{"formula": "Ag5FCl4", "sg": "I4/mmm, #139", "case": "+2.4% biaxial strain in the (001) plane", "xc": "PBE0", "calculated band gap [eV]": 2.63}
{"formula": "MnTlK2Cl8", "sg": "P-1, #2", "xc": "r²SCAN+U+rVV10", "electron mass (along [10−1]) [m_e]": 1.2, "electron mass (at 9° from [111]) [m_e]": 14, "electron mass (at 18° from the normal to the ac plane) [m_e]": 35}
{"formula": "ZrTe4", "sg": "P4/mcc", "xc": "r²SCAN+rVV10", "states at the Fermi level [per eV per atom]": 0.24}
{"formula": "GaZn3Y4", "sg": "R-3m, #166", "xc": "PBEsol+U", "density of states within about 0.4 eV of the Fermi level [states/eV per atom]": 0.821}
{"formula": "In3CuSr", "sg": "I4mm, #107", "xc": "r²SCAN+D3(BJ)+SOC", "volume [Å³/atom]": 24.3}
{"formula": "BeNa2GeCl6", "sg": "R3, #146", "xc": "r²SCAN+rVV10", "mean electron effective mass [m_e]": 1.70}
{"formula": "Al19Ni5Gd3", "sg": "Cmcm, #63", "xc": "DFT (r2SCAN)", "states at the Fermi level [per eV per atom]": 0.25}
{"formula": "gold(III) phosphate (AuPO4)", "sg": "C2/c, #15", "case": "p-type transport", "xc": "HSE06 with spin–orbit coupling", "Seebeck coefficient at 600 K (doping 1e+18 per cm³) [μV/K]": 813, "Seebeck coefficient at 600 K (doping 1e+19 per cm³) [μV/K]": 615, "Seebeck coefficient at 600 K (doping 1e+20 per cm³) [μV/K]": 416, "Seebeck coefficient at 600 K (doping 1e+21 per cm³) [μV/K]": 216}
{"formula": "AuNbTi", "sg": "P-3m1, #164", "xc": "PBEsol+DMFT", "largest lasting moment of a d shell in the paramagnet [μB]": 0.159, "largest instantaneous moment of a d shell [μB]": 1.746, "mass enhancement of the quasiparticles": 1.155}
{"formula": "Au4V", "sg": "C2/m, #12", "xc": "MACE-MPA-0 (machine-learned potential)", "volume [Å³/atom]": 17.2}
{"formula": "Cs2SnCl4Br2", "sg": "I4/mmm", "xc": "hybrid DFT (HSE06)", "volume [Å³/atom]": 35.3}
{"formula": "wurtz-stannite AgCd2GaSe4", "sg": "Pmn21", "xc": "HSE06 with spin–orbit coupling", "undoped conductivity over relaxation time (a, 900 K) [×10¹⁸ per Ω m s]": 0.00049, "undoped conductivity over relaxation time (b, 900 K) [×10¹⁸ per Ω m s]": 0.00053, "undoped conductivity over relaxation time (c, 900 K) [×10¹⁸ per Ω m s]": 0.00055}
{"formula": "Ru2MgSc3", "sg": "P4/mmm, #123", "xc": "DFT (r2SCAN)", "bulk modulus [GPa]": 86}
{"formula": "zirconium disulfide (ZrS2)", "sg": "R-3m, #166", "case": "aluminum-for-zirconium substitution", "xc": "hybrid DFT (HSE06)", "transition level above valence band (+1/-1) [eV]": 0.42, "transition level below conduction band (+1/-1) [eV]": 1.21}
{"formula": "Sn3AgPt2Th2Tm", "sg": "P3m1, #156", "case": "temperature: 300, carriers: holes, doping: 19", "xc": "DFT (r2SCAN)", "remark": "4f levels left out", "ratio of the best axis's peak power factor with holes at 300 K by AMSET to the worst axis's at that doping": 1.3, "peak figure of merit with holes at 300 K for an assumed lattice": 0.77, "holes' deformation potential [eV]": 3.2, "electronic permittivity, as AMSET was given it": 22.5}
{"formula": "CoCu2SiO5", "sg": "C2/m, #12", "xc": "r²SCAN+U", "rms displacement along one axis at 0 K (Cu) [Å]": 0.042, "rms displacement along one axis at 0 K (Co) [Å]": 0.044, "rms displacement along one axis at 0 K (Si) [Å]": 0.041, "rms displacement along one axis at 0 K (O) [Å]": 0.055}
{"formula": "PtCoFe", "sg": "Imm2, #44", "xc": "r²SCAN with spin–orbit coupling", "orbital moments (spins along a, Pt) [μB]": 0.092, "orbital moments (spins along c, Co) [μB]": 0.056}
{"formula": "tin niobate (SnNb2O6)", "sg": "R3m, #160", "xc": "DFT (r2SCAN)", "rms displacement at 298 K (Sn, c) [Å]": 0.078, "rms displacement at 298 K (Sn, perpendicular to c) [Å]": 0.145, "rms displacement at 298 K (Nb, c) [Å]": 0.067, "rms displacement at 298 K (Nb, perpendicular to c) [Å]": 0.074, "rms displacement at 298 K (O, c) [Å]": 0.093, "rms displacement at 298 K (O, perpendicular to c) [Å]": 0.096}
{"formula": "Ti7Ta8PtC16", "sg": "P-1", "xc": "DFT (r2SCAN)", "shear modulus [GPa]": 201, "Young's modulus [GPa]": 490}
{"formula": "Ir4MgGe6", "sg": "I-42m, #121", "xc": "DFT (r2SCAN)", "interband ε2 (0.5 eV)": 16, "interband ε2 (0.75 eV)": 17, "interband ε2 (1 eV)": 13, "interband ε2 (1.25 eV)": 11, "interband ε2 (1.5 eV)": 11, "interband ε2 (2 eV)": 11}
{"formula": "BaTeS3", "sg": "Pnma, #62", "case": "sulfur vacancy, site 8d at 0.12 0.51 0.84, in the growth that favours it most", "xc": "r²SCAN+rVV10 with HSE06 band edges", "remark": "further charges may be stable", "formation energy with Fermi level in mid gap [eV]": 0.74}
{"formula": "GaRh4Mn2Ge", "sg": "R-3m, #166", "xc": "DFT (r2SCAN)", "resistivity times mean free path along worst axis [×10⁻¹⁶ Ω m²]": 24.2, "spin polarisation of current [%]": 60}
{"formula": "SnAu2K2Te4", "sg": "C222, #21", "xc": "hybrid DFT (HSE06)", "formation energy [eV/atom]": -0.49}
{"formula": "Pd2Sc2La", "sg": "I4/mmm, #139", "xc": "DFT (r2SCAN)", "electrons per atom (filled shells, Pd 4d)": 9.2, "band centre from the Fermi level (filled shells, Pd 4d) [eV]": -3.76}